formula; symmetry; method; result
Ca2ScO3; No. 71; HSE12; unit-cell volume (12 atoms) 150.5 Å³
BaAg2S2; No. 141; r²SCAN; unit cell volume (Z = 4) 536.2 Å³